DFT results

Ta6Au7C4 in R-3m / r2SCAN / total magnetization 0.00 μB per formula unit
Sc2FeRh5B2 in #127 / r2SCAN / total magnetization 4.75 μB per formula unit
Ru3Co in #25 / PBEsol / total magnetization 0.33 μB per formula unit
Dy4Mg3Co2 in #10 / r2SCAN (remark: 4f moments left out) / total magnetization 0.00 μB per formula unit
chromium(III) sulfide in #62 / r2SCAN / total magnetization 0.00 μB per formula unit
BeMnTe2 in I-42d / LDA / total magnetization 0.00 μB per formula unit
PuI2Cl in #71 / r2SCAN+rVV10 / total magnetization 5.0 μB per formula unit
MnFeB2 in #11 / r2SCAN / total magnetization 4.18 μB per formula unit
Li2RhGa in #216 / r2SCAN / total magnetization 0.00 μB per formula unit
NaNi3O6 in C2/m / r2SCAN (remark: the magnetic order is undecided) / total magnetization 0.00 μB per formula unit
WMo2Se6 in #8 / r2SCAN+D4 / total magnetization 0.00 μB per formula unit
Cs7Co5I21 in #216 / r2SCAN+rVV10 (remark: the magnetic order is undecided) / total magnetization 3.00 μB per formula unit
MgCo2Si in #123 / r2SCAN / total magnetization 0.00 μB per formula unit
V3As2Se3 in Cm / r2SCAN+rVV10 / total magnetization 0.00 μB per formula unit
KBaScSiO5 in #194 / r2SCAN / total magnetization 0.00 μB per formula unit
MnNi3 in I4/mmm / r2SCAN / total magnetization 5.61 μB per formula unit
CaNi(CN)2 in #166 / r2SCAN+rVV10 / total magnetization 0.00 μB per formula unit
Mg4Hf3N7 in #146 / r2SCAN / total magnetization 0.00 μB per formula unit
RbLiMnO2 in I-4m2 / r2SCAN / total magnetization 0.00 μB per formula unit
Fe6Co2MnNi in #99 / WC (remark: another spin order may be lower) / total magnetization 19.60 μB per formula unit
Co2Cu2Ni3 in #8 / r2SCAN (remark: another spin order may be lower) / total magnetization 5.63 μB per formula unit
Y5Mg4Zr in #123 / r2SCAN / total magnetization 0.74 μB per formula unit
Sm2Bi in I4/mmm / r2SCAN (remark: 4f moments left out) / total magnetization 0.69 μB per formula unit
Sb2SeI in #164 / r2SCAN+rVV10 / total magnetization 0.00 μB per formula unit
chalcopyrite silver aluminum selenide in #122 / HSE06 / total magnetization 0.00 μB per formula unit
Sr3SiCl2 in #71 / r2SCAN+rVV10 / total magnetization 0.00 μB per formula unit
SrGe3 in #194 / r2SCAN / total magnetization 0.00 μB per formula unit
Li2MnV(PO4)2 in P21/m / r2SCAN / total magnetization 0.00 μB per formula unit
CoPd in #62 / r2SCAN / total magnetization 2.35 μB per formula unit
Ca2Ge3O8 in #12 / r2SCAN / total magnetization 0.00 μB per formula unit
gadolinium titanium tantalate in #149 / HSE06 (remark: the magnetic order is undecided) / total magnetization 7.00 μB per formula unit
RbIrBiO6 in P312 / vdW-DF-C09 (remark: another spin order may be lower) / total magnetization 0.98 μB per formula unit